DFT results

compound, symmetry, method, result
AlMn₂B₂ MAB phase, -, MACE-MPA-0 (machine-learned potential), volume of the unit cell 90.40 Å³; number of formula units Z 2
TlTeS, P1, r2SCAN+rVV10, volume of the unit cell (Z = 2) 180.9 Å³; volume per atom 30.15 Å³
α-WB, I41/amd, GGA-PBE, volume of the unit cell 168.0 Å³; number of formula units Z 8
IrRhNi2Al4, R-3m, r2SCAN+rVV10, volume of the unit cell (hexagonal axes) 302.6 Å³; number of formula units Z 3; volume per atom 12.61 Å³